DFT results

1. Sr2Si5N8 (Pmn21): r²SCAN powder SHG coefficient 1.35 pm/V, largest second-harmonic generation d coefficient for all-parallel polarisations 2.02 pm/V, Miller's ratio 0.039 pm/V
2. (101)-oriented O4PSb surface (P21/m), O termination above O and P, from the bulk band edges: r2SCAN+rVV10 surface electron affinity (EA) 3.22 eV
3. Ag2S4SiZn (I-4): HSE06+D3 calculated Eg (direct) 3.10 eV, mass density 4.51 g/cm³, formation energy ΔEcp relative to the most competing phases -21 meV/atom; vs observed: Ag2S4SiZn (monoclinic, Pc): band gap 3.28 eV (direct), density 4.366 g/cm³ (calculated from X-ray cell)
4. Cl12ReSe2 (Fdd2): r2SCAN+rVV10 calculated Eg (direct) 1.60 eV, calculated band gap in the presence of spin-orbit coupling 1.40 eV
5. alpha-Al4C4Si, antisite C on the Si sublattice: r2SCAN with HSE06 band edges ε(+1/0) − Ev 0.42 eV, Ec − ε(+1/0) 1.51 eV
6. GeInLi2NO3 (Pmn21): r²SCAN effective mass of electrons 0.32 mₑ
7. Ca2O4Zr (Pbam), La at the Ca position: r2SCAN with HSE06 band edges (remark: further charges may be stable) no. of unpaired electrons for defect charge +1 0.00, no. of unpaired electrons for defect charge 0 1
8. Ca6Pd2Al (Immm): r²SCAN partial DOS of Ca 3d states at EF per eV and Ca atom 0.44, partial DOS of Pd 4d states at EF per eV and Pd atom 0.091, partial DOS of Al 3p states at EF per eV and Al atom 0.76
9. Cd2OSe (I-42d), holes: HSE06+SOC thermoelectric power at 300 K and a carrier density of 1e+18 cm⁻³ 565 uV/K, thermoelectric power at 300 K and a carrier density of 1e+19 cm⁻³ 370 uV/K, thermoelectric power at 300 K and a carrier density of 1e+20 cm⁻³ 192 uV/K, thermoelectric power at 300 K and a carrier density of 1e+21 cm⁻³ 76 uV/K
10. C (C2/m), -1% [100] uniaxial strain: HSE calculated lowest direct bandgap 5.776 eV, mh* (harmonic average over directions) 0.484 mₑ; vs observed: C (diamond, Fd-3m): hole mass 1.1 m_e (single crystal, effective mass from Hall data, natural p-type, Hall measurements); unstrained C (diamond, Fd-3m): smallest direct gap 7.35 eV
11. NW2 (Pnnm), using the Nb2N cell parameters: HSE DOS within ~0.2 eV of EF 0.420 states/eV per atom
12. CdTe2 (Pnnm): GGA-PBEsol net spin moment 0.00 μB/atom